Simulation summary

[r²SCAN+rVV10] C3H10CuO8 (P-1): B/G = 2.33, speed of sound (longitudinal) = 4.57 km s⁻¹, shear sound velocity = 2.39 km s⁻¹, mean sound velocity vm = 2.67 km s⁻¹, Debye temp. = 394 K, minimal lattice thermal conductivity (k_min) = 1.3 W m⁻¹ K⁻¹
[r2SCAN] CaMgPtSn (Cmc21) (remark: metallic, and in good metals electrons carry most of the heat): B/G = 1.97, speed of sound (longitudinal) = 4.05 km s⁻¹, shear sound velocity = 2.23 km s⁻¹, mean sound velocity vm = 2.49 km s⁻¹, Debye temp. = 263 K, minimal lattice thermal conductivity (k_min) = 0.60 W m⁻¹ K⁻¹
[r²SCAN+rVV10] IrBa6O2 (C2/c) (remark: metallic, and in good metals electrons carry most of the heat): B/G = 1.75, speed of sound (longitudinal) = 2.02 km s⁻¹, shear sound velocity = 1.15 km s⁻¹, mean sound velocity vm = 1.28 km s⁻¹, Debye temp. = 109 K, minimal lattice thermal conductivity (k_min) = 0.20 W m⁻¹ K⁻¹
[r2SCAN] Bi3Pd12Ca (P4/mmm) (remark: metallic, and in good metals electrons carry most of the heat): B/G = 3.03, speed of sound (longitudinal) = 4.03 km s⁻¹, shear sound velocity = 1.93 km s⁻¹, mean sound velocity vm = 2.17 km s⁻¹, Debye temp. = 251 K, minimal lattice thermal conductivity (k_min) = 0.66 W m⁻¹ K⁻¹
[r2SCAN] Hf2Ni9Ge (P4/mmm) (remark: metallic, and in good metals electrons carry most of the heat): B/G = 2.08, speed of sound (longitudinal) = 5.50 km s⁻¹, shear sound velocity = 2.98 km s⁻¹, mean sound velocity vm = 3.32 km s⁻¹, Debye temp. = 431 K, minimal lattice thermal conductivity (k_min) = 1.2 W m⁻¹ K⁻¹
[r2SCAN] Sr3Ca12Y (P4/mmm) (remark: metallic, and in good metals electrons carry most of the heat): B/G = 2.14, speed of sound (longitudinal) = 3.81 km s⁻¹, shear sound velocity = 2.04 km s⁻¹, mean sound velocity vm = 2.28 km s⁻¹, Debye temp. = 191 K, minimal lattice thermal conductivity (k_min) = 0.35 W m⁻¹ K⁻¹
[r2SCAN] Pd6Ni2Mn (C2/m) (remark: metallic, and in good metals electrons carry most of the heat): B/G = 2.56, speed of sound (longitudinal) = 4.90 km s⁻¹, shear sound velocity = 2.48 km s⁻¹, mean sound velocity vm = 2.78 km s⁻¹, Debye temp. = 343 K, minimal lattice thermal conductivity (k_min) = 0.94 W m⁻¹ K⁻¹
[r2SCAN] La2AuIn8 (P4/mmm) (remark: metallic, and in good metals electrons carry most of the heat): B/G = 2.21, speed of sound (longitudinal) = 3.41 km s⁻¹, shear sound velocity = 1.81 km s⁻¹, mean sound velocity vm = 2.03 km s⁻¹, Debye temp. = 203 K, minimal lattice thermal conductivity (k_min) = 0.44 W m⁻¹ K⁻¹
[r2SCAN] GaCu2BSe4 (I-4): B/G = 2.02, speed of sound (longitudinal) = 4.90 km s⁻¹, shear sound velocity = 2.67 km s⁻¹, mean sound velocity vm = 2.98 km s⁻¹, Debye temp. = 331 K, minimal lattice thermal conductivity (k_min) = 0.79 W m⁻¹ K⁻¹
[r2SCAN] SrNiRuP2 (I-4m2) (remark: metallic, and in good metals electrons carry most of the heat): B/G = 2.22, speed of sound (longitudinal) = 4.91 km s⁻¹, shear sound velocity = 2.60 km s⁻¹, mean sound velocity vm = 2.91 km s⁻¹, Debye temp. = 332 K, minimal lattice thermal conductivity (k_min) = 0.83 W m⁻¹ K⁻¹
[r2SCAN] Rh5CrSc2B2 (P4/mbm) (remark: metallic, and in good metals electrons carry most of the heat): B/G = 2.36, speed of sound (longitudinal) = 6.07 km s⁻¹, shear sound velocity = 3.16 km s⁻¹, mean sound velocity vm = 3.54 km s⁻¹, Debye temp. = 445 K, minimal lattice thermal conductivity (k_min) = 1.2 W m⁻¹ K⁻¹
[r2SCAN] Ga2Zn4Mg (P-1) (remark: metallic, and in good metals electrons carry most of the heat): B/G = 2.87, speed of sound (longitudinal) = 3.81 km s⁻¹, shear sound velocity = 1.86 km s⁻¹, mean sound velocity vm = 2.09 km s⁻¹, Debye temp. = 245 K, minimal lattice thermal conductivity (k_min) = 0.65 W m⁻¹ K⁻¹
[r²SCAN+U] FeZn2TeO6 (P1): B/G = 3.09, speed of sound (longitudinal) = 6.20 km s⁻¹, shear sound velocity = 2.95 km s⁻¹, mean sound velocity vm = 3.32 km s⁻¹, Debye temp. = 445 K, minimal lattice thermal conductivity (k_min) = 1.4 W m⁻¹ K⁻¹
[r2SCAN] Sr2BO3Br (P-3m1): B/G = 1.83, speed of sound (longitudinal) = 4.79 km s⁻¹, shear sound velocity = 2.70 km s⁻¹, mean sound velocity vm = 3.00 km s⁻¹, Debye temp. = 340 K, minimal lattice thermal conductivity (k_min) = 0.82 W m⁻¹ K⁻¹
[r²SCAN+rVV10] CdMgSe2 (Pmc21): B/G = 3.41, speed of sound (longitudinal) = 4.01 km s⁻¹, shear sound velocity = 1.84 km s⁻¹, mean sound velocity vm = 2.07 km s⁻¹, Debye temp. = 205 K, minimal lattice thermal conductivity (k_min) = 0.47 W m⁻¹ K⁻¹
[r2SCAN] ZnPt6W (P4/mmm) (remark: metallic, and in good metals electrons carry most of the heat): B/G = 2.62, speed of sound (longitudinal) = 4.47 km s⁻¹, shear sound velocity = 2.25 km s⁻¹, mean sound velocity vm = 2.52 km s⁻¹, Debye temp. = 304 K, minimal lattice thermal conductivity (k_min) = 0.82 W m⁻¹ K⁻¹
[r²SCAN+rVV10] WSn3O6 (C2/c): B/G = 1.75, speed of sound (longitudinal) = 3.03 km s⁻¹, shear sound velocity = 1.72 km s⁻¹, mean sound velocity vm = 1.92 km s⁻¹, Debye temp. = 225 K, minimal lattice thermal conductivity (k_min) = 0.56 W m⁻¹ K⁻¹
[r2SCAN] In2PdMg6 (P-62m) (remark: metallic, and in good metals electrons carry most of the heat): B/G = 2.05, speed of sound (longitudinal) = 4.43 km s⁻¹, shear sound velocity = 2.41 km s⁻¹, mean sound velocity vm = 2.68 km s⁻¹, Debye temp. = 289 K, minimal lattice thermal conductivity (k_min) = 0.67 W m⁻¹ K⁻¹
[r2SCAN] Pd5IrSc6 (Cmmm) (remark: metallic, and in good metals electrons carry most of the heat): B/G = 3.08, speed of sound (longitudinal) = 4.87 km s⁻¹, shear sound velocity = 2.32 km s⁻¹, mean sound velocity vm = 2.61 km s⁻¹, Debye temp. = 298 K, minimal lattice thermal conductivity (k_min) = 0.78 W m⁻¹ K⁻¹
[r2SCAN] Au6CuCa3Ge4 (Imm2) (remark: metallic, and in good metals electrons carry most of the heat): B/G = 3.37, speed of sound (longitudinal) = 3.46 km s⁻¹, shear sound velocity = 1.60 km s⁻¹, mean sound velocity vm = 1.80 km s⁻¹, Debye temp. = 199 K, minimal lattice thermal conductivity (k_min) = 0.51 W m⁻¹ K⁻¹
[r²SCAN+rVV10] P2N7H12Br (P-1): B/G = 2.08, speed of sound (longitudinal) = 3.74 km s⁻¹, shear sound velocity = 2.02 km s⁻¹, mean sound velocity vm = 2.26 km s⁻¹, Debye temp. = 315 K, minimal lattice thermal conductivity (k_min) = 0.95 W m⁻¹ K⁻¹
[r2SCAN] Au2AgMg3Y3 (P-62m) (remark: metallic, and in good metals electrons carry most of the heat): B/G = 2.78, speed of sound (longitudinal) = 3.96 km s⁻¹, shear sound velocity = 1.95 km s⁻¹, mean sound velocity vm = 2.19 km s⁻¹, Debye temp. = 230 K, minimal lattice thermal conductivity (k_min) = 0.54 W m⁻¹ K⁻¹
[r²SCAN+rVV10] SnGa2MgAs4 (I-42m): B/G = 1.94, speed of sound (longitudinal) = 4.70 km s⁻¹, shear sound velocity = 2.60 km s⁻¹, mean sound velocity vm = 2.90 km s⁻¹, Debye temp. = 296 K, minimal lattice thermal conductivity (k_min) = 0.65 W m⁻¹ K⁻¹
[r2SCAN] AuPtRhZr (Pmmm) (remark: metallic, and in good metals electrons carry most of the heat): B/G = 2.18, speed of sound (longitudinal) = 4.83 km s⁻¹, shear sound velocity = 2.57 km s⁻¹, mean sound velocity vm = 2.87 km s⁻¹, Debye temp. = 337 K, minimal lattice thermal conductivity (k_min) = 0.86 W m⁻¹ K⁻¹